Computed values

formula; space group; method; result
hexagonal-diamond Ge; -; rev-vdW-DF2; "volume of the unit cell (4 atoms) 96.81 Å³; volume per atom 24.20 Å³"
Cs3NaIrO6; R-3c; r²SCAN; "conventional cell volume (hexagonal axes) 1292 Å³; number of atoms in the cell 66"
CaRh3; R-3m; r²SCAN; "unit cell volume (hexagonal axes) 619.6 Å³; number of formula units Z 9"
HfRh5Ni2; I4/mmm; GGA-PBEsol; "conventional cell volume 216.6 Å³; number of atoms in the cell 16"
CaIn2Se4; R-3m; r2SCAN+rVV10; "volume of the unit cell (hexagonal axes) 612.1 Å³; number of formula units Z 3"
BeV2O6; I41/acd; r²SCAN; "volume of the unit cell 1175 Å³; number of formula units Z 8"
roquesite (CuInS2); -; HSE; "unit-cell volume 345.0 Å³; number of atoms in the cell 16"
Hg2Zn6S7Se; P3m1; GGA-PBE; "unit cell volume 354.0 Å³; number of formula units Z 1; volume per atom 22.12 Å³"